DFT results

Task: estimate the DFT-r2SCAN result for Cr2Fe (Fmmm).
Answer: unit-cell volume (12 atoms) 155.4 Å³ and volume per atom 12.95 Å³